Computed values

At the r²SCAN+D3(BJ) level, InSb3SeTe5 (R3m, No. 160) shows a volume of the unit cell (hexagonal axes, Z = 3) of 941.7 Å³. According to PET-OMat-S (machine-learned potential), B2NP (R3m, No. 160) has a conventional cell volume (hexagonal axes, Z = 6) of 210.1 Å³. At the MACE-MPA-0 (machine-learned potential) level, CaZn2O3 (Immm, No. 71) shows a cell volume V (Z = 2) of 144.1 Å³. According to EAM (force field), Ag3Cu5 (Cmmm) has a cell volume V of 228.6 Å³ and a number of atoms in the cell of 16. At the DFT (PBEsol) level, PtRu8 (I4/mmm, No. 139) shows a unit cell volume (18 atoms) of 243.6 Å³. At the PET-OMat-S (machine-learned potential) level, TaAg (C2/m, No. 12) shows a volume of the unit cell (Z = 2) of 70.46 Å³. At the r²SCAN+rVV10 level, perovskite KVF3 (Pm-3m, No. 221) shows a unit-cell volume of 69.30 Å³, a number of formula units Z of 1 and a volume per atom of 13.86 Å³. At the EAM (force field) level, Ni2Cu3Au3 (P2/m) shows a unit cell volume (Z = 1) of 108.9 Å³.